We ran DFT-r2SCAN on Li3BS3 (Pnma) and found that its modulus of rigidity is 13.3 GPa, its modulus of elasticity is 34.4 GPa, its Poisson's ratio σ is 0.30, its mass density is 1.68 g/cm3, its bulk modulus −V(∂P/∂V) is 28.0 GPa and its elastic anisotropy (universal index) is 0.41.